First-principles data

Ag₂Pd₂SbSn (P4mm) | HISS+SOC | cell volume V (6 atoms) 112.4 Å³ | volume per atom 18.73 Å³
Ag₂Cr₂Se₆Ti (P3̄1m) | MACE-MPA-0 (machine-learned potential) | cell volume V (Z = 1) 235.6 Å³
Al₄As₃P (Cm) | GGA-PBE | cell volume V 365.6 Å³ | number of formula units Z 2
SrY4Pt4 (C2/m) | r²SCAN | cell volume V 461.7 Å³ | number of formula units Z 2 | volume per atom 25.65 Å³